{"formula": "BiSbS4", "sg": "Cmc21", "xc": "vdW-DF-cx", "interlayer slip barrier per unit area [meV/Å²]": 2.68}
{"formula": "trigonal In10Ga4Se21", "sg": "P31c", "xc": "r²SCAN+rVV10", "interlayer slip barrier per unit area [meV/Å²]": 0.83}
{"formula": "BiPd2Te2", "sg": "P63/mmc", "xc": "r²SCAN+rVV10", "interlayer slip barrier per unit area [meV/Å²]": 14.01, "sliding energy barrier (higher value if there are two interlayer gaps) [meV/Å²]": 14.01}
{"formula": "1T-zirconium diselenide", "sg": "P-3m1", "xc": "r²SCAN+D4", "interlayer slip barrier per unit area [meV/Å²]": 2.07, "sliding energy barrier (higher value if there are two interlayer gaps) [meV/Å²]": 2.07}
{"formula": "trigonal NbSeS", "sg": "P-3m1", "xc": "r²SCAN+rVV10", "interlayer slip barrier per unit area [meV/Å²]": 1.85, "sliding energy barrier (higher value if there are two interlayer gaps) [meV/Å²]": 2.78}
{"formula": "orthorhombic TiTe5", "sg": "Cmcm", "xc": "r²SCAN+D4", "interlayer slip barrier per unit area [meV/Å²]": 2.94, "sliding energy barrier (higher value if there are two interlayer gaps) [meV/Å²]": 2.94}
{"formula": "triclinic Cu3Si4O10(OH)2", "sg": "P-1", "xc": "r²SCAN+U+rVV10", "interlayer slip barrier per unit area [meV/Å²]": 4.97, "sliding energy barrier (higher value if there are two interlayer gaps) [meV/Å²]": 4.97}
{"formula": "rhombohedral Hf2AsTe2", "sg": "R-3m", "xc": "r²SCAN+D4", "interlayer slip barrier per unit area [meV/Å²]": 1.76, "sliding energy barrier (higher value if there are two interlayer gaps) [meV/Å²]": 1.76}
{"formula": "MnSnI4", "sg": "C2/m", "xc": "r²SCAN+U+rVV10", "interlayer slip barrier per unit area [meV/Å²]": 1.13}
{"formula": "Ni3Ge2O5(OH)4", "sg": "P31m", "xc": "r²SCAN+U+rVV10", "interlayer slip barrier per unit area [meV/Å²]": 4.65}
{"formula": "Ge2Te", "sg": "Cmcm", "xc": "r²SCAN+D4", "interlayer slip barrier per unit area [meV/Å²]": 6.45, "sliding energy barrier (higher value if there are two interlayer gaps) [meV/Å²]": 6.45}